{"formula": "ScRbO2", "sg": "R-3m", "xc": "r²SCAN", "unit-cell volume (hexagonal axes, 12 atoms) [Å³]": 199.2}
{"formula": "Si5Y", "sg": "R-3m", "xc": "r²SCAN", "unit-cell volume (hexagonal axes) [Å³]": 728.3, "number of atoms in the cell": 36}
{"formula": "L12 Pd3Pt", "sg": "Pm-3m", "xc": "GGA-PBEsol", "unit-cell volume (4 atoms) [Å³]": 58.70, "volume per atom [Å³]": 14.68}
{"formula": "LaYInZn", "sg": "F-43m", "xc": "MS2", "unit-cell volume (Z = 4) [Å³]": 421.2}
{"formula": "Se3W", "sg": "Pm-3m", "xc": "r²SCAN", "unit-cell volume [Å³]": 118.3, "number of formula units Z": 1}
{"formula": "Ge4Hf4Ni", "sg": "C2/m", "xc": "r²SCAN", "unit-cell volume [Å³]": 308.5, "number of atoms in the cell": 18}
{"formula": "HgMgS2", "sg": "R-3m", "xc": "vdW-DF-C09", "unit-cell volume (hexagonal axes) [Å³]": 282.6, "number of formula units Z": 3}
{"formula": "Cu3Sr", "sg": "R-3m", "xc": "r²SCAN", "unit-cell volume (hexagonal axes) [Å³]": 237.8, "number of formula units Z": 3}